{"formula": "Hf2Ir3In2", "sg": "R-3m", "xc": "DFT-r2SCAN", "shear modulus G [GPa]": 62.5, "modulus of elasticity [GPa]": 167, "transverse contraction ratio": 0.34, "volumetric mass density [g cm⁻³]": 14.7, "inverse volume compressibility [GPa]": 169, "elastic anisotropy index Aᵁ": 0.38}
{"formula": "TcTi2O6", "sg": "P21/c, #14", "xc": "DFT-r2SCAN", "shear modulus G [GPa]": 98, "modulus of elasticity [GPa]": 258}
{"formula": "Al", "sg": "Fm-3m, #225", "experimental value": "shear modulus 26 GPa (typical value), Young's modulus 69 GPa (bulk)", "xc": "DFT-r2SCAN", "shear modulus G [GPa]": 44.3, "modulus of elasticity [GPa]": 115}
{"formula": "C5NCl5", "sg": "Pc, #7", "xc": "r2SCAN+rVV10", "shear modulus G [GPa]": 6.6, "modulus of elasticity [GPa]": 17.1, "transverse contraction ratio": 0.29, "volumetric mass density [g cm⁻³]": 2.12, "inverse volume compressibility [GPa]": 12.9, "elastic anisotropy index Aᵁ": 3.2}
{"formula": "Ta2Be17", "sg": "R-3m", "experimental value": "Young's modulus 310 GPa (266 K), density 5.05 g/cm³ (X-ray density)", "xc": "DFT-r2SCAN", "shear modulus G [GPa]": 168, "modulus of elasticity [GPa]": 366, "transverse contraction ratio": 0.09, "volumetric mass density [g cm⁻³]": 5.14, "inverse volume compressibility [GPa]": 148, "elastic anisotropy index Aᵁ": 0.02}
{"formula": "MnY4Te7", "sg": "Cm, #8", "xc": "DFT-r2SCAN", "shear modulus G [GPa]": 24, "modulus of elasticity [GPa]": 61}
{"formula": "CsAsF4", "sg": "P21, #4", "xc": "DFT-r2SCAN", "shear modulus G [GPa]": 5.7, "modulus of elasticity [GPa]": 15.2, "transverse contraction ratio": 0.33, "volumetric mass density [g cm⁻³]": 3.76, "inverse volume compressibility [GPa]": 14.1, "elastic anisotropy index Aᵁ": 1.8}
{"formula": "Zr4PdGa", "sg": "I422", "xc": "DFT-r2SCAN", "shear modulus G [GPa]": 16.8, "modulus of elasticity [GPa]": 48.2, "transverse contraction ratio": 0.43, "volumetric mass density [g cm⁻³]": 7.41, "inverse volume compressibility [GPa]": 119, "elastic anisotropy index Aᵁ": 14}
{"formula": "La2Ni4GaSi", "sg": "P-3m1", "xc": "DFT-r2SCAN", "shear modulus G [GPa]": 33.1, "modulus of elasticity [GPa]": 89.6, "transverse contraction ratio": 0.35, "volumetric mass density [g cm⁻³]": 7.09, "inverse volume compressibility [GPa]": 100, "elastic anisotropy index Aᵁ": 1.5}
{"formula": "WK2Br2Cl4", "sg": "I4/m, #87", "xc": "r2SCAN+U+rVV10", "shear modulus G [GPa]": 8.7, "modulus of elasticity [GPa]": 22.4, "transverse contraction ratio": 0.29, "volumetric mass density [g cm⁻³]": 3.77, "inverse volume compressibility [GPa]": 17.9, "elastic anisotropy index Aᵁ": 0.58}
{"formula": "NbCoNiIn", "sg": "F-43m", "xc": "DFT-r2SCAN", "shear modulus G [GPa]": 74.3, "modulus of elasticity [GPa]": 195, "transverse contraction ratio": 0.31, "volumetric mass density [g cm⁻³]": 9.23, "inverse volume compressibility [GPa]": 171, "elastic anisotropy index Aᵁ": 0.85}